First-principles data

HSE06 gives a (100) film of WRh2Co (~8 Å slab cut parallel to {0001} of the hexagonal parent structure, with Cu occupying the outermost Co sites) (remark: doubtful: a missing or small moment may come from starting with too little spin, or none) a WF of 5.17 eV.

r²SCAN gives the (10-10) wurtzite GaN surface (GaN-terminated, with GaN beneath) a surface energy γ of 1.87 J m-2.

r²SCAN predicts that CaAu6Sn in P-1 has an ε′(633 nm) of -16 and an ε_2 at 633 nm of 15.

r²SCAN + SOC predicts that Zr3Fe2Co in P4/mmm has a Co orbital moment for magnetization along the c axis of 0.050 μB and a μ_orb of Co (spins ∥ a) of 0.050 μB.

r²SCAN + SOC predicts that Co2NiPtAl4 in R-3m has a magnetocrystalline anisotropy energy per unit volume of -0.27 MJ/m³, a magnetocrystalline energy of -0.082 meV per magnetic atom and a spin-only magnetisation of 0.29 T.

r²SCAN predicts that YCuAg in P21/c has a L* value of 81, an a* of 0.00, a CIE 1976 b* coordinate of 11 and a chroma (C*_ab) of 11.

HSE06 gives CdCN2 in R-3m a calculated E_g of 3.63 eV.

r²SCAN+rVV10 gives the (116) In2AlSb3 surface in I-4m2 (In2AlSb3-terminated, with In2AlSb3 beneath) a surface energy γ of 0.61 J m-2.

r²SCAN predicts that HfPtAu in I4mm has a shortest Hf–Pt bond length of 2.80 Å and a shortest Pt–Au bond length of 2.82 Å.

MACE-MPA-0 (machine-learned potential) gives W5Mo4 in I4/mmm (under 2.5 GPa pressure) a wavenumber of the lowest-lying optical phonon at the Brillouin zone centre (negative if imaginary) of 115.8 cm⁻¹.

r²SCAN gives BaCa2Y6O12 in P-6 a shear modulus G of 65.5 GPa, a tensile modulus of 168 GPa, a Poisson's ratio of 0.28, a theoretical density of 5.14 g cm⁻³, a bulk modulus of 125 GPa and an A_U of 0.18.

r²SCAN predicts that LaGaTeO6 in P-31c has a shear modulus G of 60 GPa and a tensile modulus of 158 GPa.

r²SCAN predicts that CuP3O9 in P212121 has a copper 3d occupation number per atom of 8.8, a normalized first moment of the occupied Cu 3d projected density of states about the VBM of -3.43 eV, a phosphorus 3p occupation number per atom of 1.1, a normalized first moment of the occupied P 3p projected density of states about the VBM of -5.72 eV, an oxygen 2p occupation number per atom of 5.0 and a normalized first moment of the occupied O 2p projected density of states about the VBM of -2.95 eV.

optB86b-vdW gives C5FeO5 in C2/c (under 2 GPa pressure) an effective mass of electrons of 4.00 m0.

r²SCAN+rVV10 gives PtTe(0001) [R-3m]/Co2MnAl(111) [Fm-3m] a work of separation of 2.56 J m-2, a closest atomic contact across the interface of 2.55 Å and a contact potential V_c of 0.58 eV.

PBEsol gives Sr2Ga2Si2PN5 in P1 (in the unit cell of Sr2Al2Si2PN5) (remark: without LO-TO splitting) a highest phonon wavenumber at q = 0 (without LO–TO splitting) of 942 cm⁻¹.